DFT results

LDA run on InGaAl2N4 [Amm2, #38] finished: conventional cell volume = 185.9 Å³, number of formula units Z = 2
HSE06 run on fluorite-type SnO2 [Fm-3m] finished: unit cell volume (Z = 4) = 128.5 Å³
PET-OMAD-S (machine-learned potential) run on MgCN2 [R-3m, #166] finished: cell volume V (hexagonal axes, 12 atoms) = 130.1 Å³, volume per atom = 10.84 Å³
r2SCAN run on α-Nb2C [Pnma, #62] finished: unit cell volume (12 atoms) = 168.8 Å³
r2SCAN run on CdTa2O6 [C2/m] finished: cell volume V = 240.1 Å³, number of formula units Z = 2, volume per atom = 13.34 Å³
r2SCAN run on HfTaN3 [Ibca, #73] finished: cell volume V (80 atoms) = 968.8 Å³
PBEsol run on BeGePAs [I2_12_12_1, #24] finished: volume of the unit cell = 294.0 Å³, number of atoms in the cell = 16
OFR2 run on A15 Mo3Ga finished: unit-cell volume (Z = 2) = 119.1 Å³